ScWB4 (Immm) by PBE → unit cell volume 109.3 Å³, number of atoms in the cell 12
fluorite IrO₂ by LDA → unit-cell volume 115.1 Å³, number of atoms in the cell 12
YCo₂B₂ (I4/mmm) by r2SCAN → volume of the conventional unit cell 117.5 Å³, number of atoms in the cell 10
Ti₆CrMn₃Ir₂ (Amm2) by HSE06 → volume of the unit cell (Z = 2) 335.8 Å³, volume per atom 13.99 Å³
TaNbN₂ (P-6m2) by r2SCAN → unit cell volume 43.27 Å³, number of formula units Z 1, volume per atom 10.82 Å³
SbSiTe₃ (R-3) by r²SCAN+rVV10 → volume of the unit cell (hexagonal axes) 972.9 Å³, number of formula units Z 6, volume per atom 32.43 Å³
AgPt₂Se₃ (P-3m1) by r2SCAN → volume of the unit cell 250.3 Å³, number of formula units Z 2, volume per atom 20.86 Å³
SrY₅In₃ (P6₃/mcm) by r2SCAN → cell volume 530.1 Å³, number of formula units Z 2
PtAg (Pmmn) by PET-OMat-S (machine-learned potential) → conventional cell volume (Z = 2) 66.16 Å³
double perovskite La₂FeCrO₆ (R-3) by r²SCAN+U → unit cell volume (hexagonal axes, 30 atoms) 359.1 Å³
BiSbV₂O₈ (I-4) by LDA → unit-cell volume 285.9 Å³, number of formula units Z 2, volume per atom 11.91 Å³
W₃MoTe₂Se₄S₂ (P3m1) by r²SCAN+rVV10 → unit-cell volume 253.2 Å³, number of formula units Z 1